Computed values

At the r2SCAN level, ZnMgGe4O10 (space group Amm2, No. 38) shows a cell volume of 339.9 Å³ and a number of formula units Z of 2.

According to r2SCAN, Co7Mg4As6 (space group Im-3m, No. 229) has a cell volume (34 atoms) of 461.4 Å³.

According to r2SCAN, Hf3SnO (space group Cmcm) has a cell volume (20 atoms) of 348.8 Å³ and a volume per atom of 17.44 Å³.

According to PBEsol, BiY4S3 (space group Cmmm, No. 65) has a cell volume of 363.6 Å³ and a number of formula units Z of 2.

According to PET-OMAD-S (machine-learned potential), AlIn3P3As (space group Aem2, No. 39) has a cell volume of 789.3 Å³ and a number of formula units Z of 4.

At the rev-vdW-DF2 level, Sr3Co2Se5Cl2 (space group I4/mmm) shows a cell volume (24 atoms) of 571.9 Å³ and a volume per atom of 23.83 Å³.

At the HSE06 level, BiCoTi3 (space group P21/m, No. 11) shows a cell volume (10 atoms) of 180.7 Å³.

At the r2SCAN level, Ti2PdGe2 (space group P4/mbm, No. 127) shows a cell volume (Z = 2) of 157.4 Å³ and a volume per atom of 15.74 Å³.